First-principles data

## chalcopyrite zinc silicon phosphide
r²SCAN shifted to the HSE06 gap results
refractive index at long wavelengths: 3.01
electronic permittivity: 9.05
refractive index at 589 nm: 3.29
birefringence at long wavelengths: 0.011
birefringence at 589 nm: 0.026
onset of direct absorption at 1 per μm: 2.91 eV
experimental value: refractive index = 3.31 (at 600 nm, in the basal plane, 300 K), electronic permittivity = 9.26 (in the basal plane, 300 K, infrared reflectivity), size of the birefringence = 0.0065 (at 2066 nm, 77 K)

## C3H10Mn2N2Se2 in No. 36
r²SCAN+rVV10 shifted to the HSE06 gap results
refractive index at long wavelengths: 1.91
electronic permittivity: 3.64
refractive index at 589 nm: 1.97
birefringence at long wavelengths: 0.064
birefringence at 589 nm: 0.079
Abbe number: 20

## AuCuCs2H6 in No. 139
r²SCAN shifted to the HSE06 gap results
refractive index at long wavelengths: 2.01
electronic permittivity: 4.04
refractive index at 589 nm: 2.16
birefringence at long wavelengths: 0.276
birefringence at 589 nm: 0.407
Abbe number: 7.4

## CsAlW2O8 in P-3m1
r²SCAN shifted to the HSE06 gap results
refractive index at long wavelengths: 1.74
electronic permittivity: 3.02
refractive index at 589 nm: 1.76
birefringence at long wavelengths: 0.036
birefringence at 589 nm: 0.038
Abbe number: 41

## NpY2O6 in No. 71
r²SCAN shifted to the HSE06 gap results
refractive index at long wavelengths: 2.36
electronic permittivity: 5.56
refractive index at 589 nm: 2.59
birefringence at long wavelengths: 0.182
birefringence at 589 nm: 0.507
onset of direct absorption at 1 per μm: 2.54 eV

## HfEuS3 in No. 62
r²SCAN shifted to the HSE06 gap results
refractive index at long wavelengths: 3.08
electronic permittivity: 9.46
refractive index at 589 nm: 2.38
birefringence at long wavelengths: 0.155
birefringence at 589 nm: 0.270
onset of direct absorption at 1 per μm: 1.33 eV

## β-rhenium tetrachloride
r²SCAN+rVV10 shifted to the HSE06 gap results
refractive index at long wavelengths: 2.28
electronic permittivity: 5.20
refractive index at 589 nm: 2.50
birefringence at long wavelengths: 0.341
birefringence at 589 nm: 0.517
onset of direct absorption at 1 per μm: 2.42 eV

## calcium arsenate (Ca3(AsO4)2) in No. 166
r²SCAN shifted to the HSE06 gap results
refractive index at long wavelengths: 1.78
electronic permittivity: 3.16
refractive index at 589 nm: 1.80
birefringence at long wavelengths: 0.015
birefringence at 589 nm: 0.014
Abbe number: 55